DFT results

We ran r²SCAN on Zn3MgO4 (Pmc21, no. 26) and found that its maximum distance from O to its first-shell neighbors is 1.988 Å.
When AgSeO3 (P21/m, no. 11) (biaxially strained by +4.5% in the (001) plane) is calculated with HSE06, the maximum distance from O to its first-shell neighbors is 1.944 Å and the out-of-plane strain normal to (001) is -2.139 %.
When KAgO2 (Pmmm) (-2% biaxial strain in the (001) plane) is calculated with HSE06, the maximum distance from O to its first-shell neighbors is 1.984 Å and the out-of-plane strain normal to (001) is 1.015 %.
When Mo2O2ICl7 (P1, no. 1) is calculated with r2SCAN+rVV10, the maximum distance from O to its first-shell neighbors is 1.701 Å.